DFT results

formula  symmetry  method  result
BGaIr2  Cmcm  GGA-PBEsol  unit cell volume (16 atoms) 196.9 Å³
CInTi2Zr  P4/mmm  WC  volume of the unit cell (Z = 1) 81.39 Å³